First-principles data

Within GGA-PBEsol, Co2Si3 [P-3m1, no. 164] is found to have a ρph(300 K) in the ab plane of 22.17 μΩ-cm, a phonon-limited resistivity along the c axis at 300 K of 24.53 μΩ-cm, an electron-phonon coupling constant λ of 0.181 and an electron mean free path at 300 K of 12.99 nm.
Cu6TaVS8 [P-4m2] was studied in HSE, where its net magnetization equals 0.00 μB/atom.